Computed values

Ti5Co2ZnC5 in P4/mmm, double counting: fixed, bands: pbesol, kelvin: 600 | PBEsol+DMFT at 600 K with a fixed double counting | relative DMFT spectral weight of the magnetic ions at the poorer gap edge (taken as 0 for no gap or a gap set by a wide band) 0.00 %
cubic MnCo4Al3 in Im-3m, double counting: fixed, kelvin: 600 | r2SCAN+DMFT at 600 K with a fixed double counting | relative DMFT spectral weight of the magnetic ions at the poorer gap edge (taken as 0 for no gap or a gap set by a wide band) 0.00 %
B20 MnSi | r2SCAN+DMFT at 600 K with a fixed double counting | relative DMFT spectral weight of the magnetic ions at the poorer gap edge (taken as 0 for no gap or a gap set by a wide band) 0.00 %
monoclinic NiRhSe4 in P21/c, j: 0.2, double counting: fixed, bands: r2scan, kelvin: 600 | r2SCAN+DMFT at 600 K with J = 0.2 eV and a fixed double counting | relative DMFT spectral weight of the magnetic ions at the poorer gap edge (taken as 0 for no gap or a gap set by a wide band) 0.00 %
cubic Co5Ni3 in Im-3m, double counting: fixed, bands: pbesol, kelvin: 600 | PBEsol+DMFT at 600 K with a fixed double counting | relative DMFT spectral weight of the magnetic ions at the poorer gap edge (taken as 0 for no gap or a gap set by a wide band) 0.00 % | site-averaged persistent magnetic moment μ_Co in DMFT 1.27 μB
rhombohedral ordered Hf0.25Ti0.75N in R-3m, double counting: following, bands: pbesol, kelvin: 600 | PBEsol+DMFT at 600 K | relative DMFT spectral weight of the magnetic ions at the poorer gap edge (taken as 0 for no gap or a gap set by a wide band) 0.00 %
cubic TiW3Fe4 in Im-3m, j: 0.57, double counting: fixed, bands: r2scan, kelvin: 600 | r2SCAN+DMFT at 600 K with J = 0.57 eV and a fixed double counting | relative DMFT spectral weight of the magnetic ions at the poorer gap edge (taken as 0 for no gap or a gap set by a wide band) 0.00 %
hexagonal Ru7B3 in P63mc | r2SCAN+DMFT at 600 K with a fixed double counting | relative DMFT spectral weight of the magnetic ions at the poorer gap edge (taken as 0 for no gap or a gap set by a wide band) 0.00 %
hexagonal Nd2Mn3Cu9As7 in P-6 | r2SCAN+DMFT at 600 K with a fixed double counting (remark: 4f levels left out; 4f moments left out) | relative DMFT spectral weight of the magnetic ions at the poorer gap edge (taken as 0 for no gap or a gap set by a wide band) 0.00 % | site-averaged persistent magnetic moment μ_Mn in DMFT 3.88 μB
Fe2BeSi in I4/mmm | PBEsol+DMFT at 600 K with a fixed double counting | relative DMFT spectral weight of the magnetic ions at the poorer gap edge (taken as 0 for no gap or a gap set by a wide band) 0.00 % | site-averaged persistent magnetic moment μ_Fe in DMFT 0.45 μB
kagome Fe3Sn2 in R-3m | r2SCAN+DMFT at 600 K with a fixed double counting | relative DMFT spectral weight of the magnetic ions at the poorer gap edge (taken as 0 for no gap or a gap set by a wide band) 0.00 % | site-averaged persistent magnetic moment μ_Fe in DMFT 1.64 μB
Cu4MgRh3O8 in R-3m, double counting: following, bands: pbesol, kelvin: 600 | PBEsol+DMFT at 600 K | relative DMFT spectral weight of the magnetic ions at the poorer gap edge (taken as 0 for no gap or a gap set by a wide band) 0.00 %